First-principles data

HSE06 run on HfPb₂GeO₈ [Pmmm, no. 47], in the unit cell of HfSn₂GeO₈ finished: calculated bandgap = 2.3 eV
HSE06 run on CeTi₂O₆ [P3̄1m, no. 162], (112̄0) facet, 10.1 Å thick film finished: calculated bandgap = 3.7 eV [measured: bulk CeTi2O6 (C2/m): band gap 2.7 eV]
HSE06 run on Lu₂Ni₂Te [P6̄m2, no. 187] finished: calculated bandgap = 0.0 eV
HSE06 run on C₆H₉N₃OS [P2₁/c, no. 14] finished: calculated bandgap = 4.2 eV
r2SCAN run on Ir₈Ni₃ [C2/m, no. 12], at 2.5 GPa finished: calculated bandgap = 0.0 eV
HSE06 run on LaYAg₂ [Fm3̄m, no. 225] finished: calculated bandgap = 0.0 eV
HSE06 run on BaAg₂S₂ [P3̄m1, no. 164] finished: calculated bandgap = 2.0 eV
r2SCAN run on Hg₂GeSiP₄ [I4̄, no. 82] finished: calculated bandgap = 1.0 eV
PBEsol run on Ta₂W₂O₁₁ [R3̄m, no. 166], isolated sheet, 1 monolayer finished: calculated bandgap = 2.9 eV
r2SCAN run on Fe₇Ru₃PdNi₃ [P4mm, no. 99] (remark: doubtful) finished: calculated bandgap = 0.0 eV
r2SCANh run on SrLaNiO₄ [I4mm, no. 107] finished: calculated bandgap = 0.0 eV
AM05 run on Zn₈SeTe₇ [P3m1, no. 156], under biaxial strain of -1% in the (101̄0) plane finished: calculated bandgap = 0.7 eV